Simulation summary

According to PET-OMAD-S (machine-learned potential), RhIr (space group P4/mmm) has a shear modulus (Hill average) of 216.7 GPa, a Young's modulus (Hill average) of 534.5 GPa, a highest zone-centre vibration of the computed cell of 223.6 cm⁻¹, an energy of mixing from Ir and Rh in the Fm-3m structure of -11.15 meV/atom, a Poisson's ratio (Hill average) of 0.234 and a longitudinal speed of sound in a polycrystal of 5.917 km/s.
At the PET-OMAD-S (machine-learned potential) level, half-Heusler ScPtSb (space group F-43m) shows a shear modulus (Hill average) of 53.20 GPa, a Young's modulus (Hill average) of 137.5 GPa, an elastic constant C11 of 166.3 GPa, an elastic constant C12 of 82.16 GPa, an elastic constant C44 of 62.27 GPa and a Poisson's ratio (Hill average) of 0.292.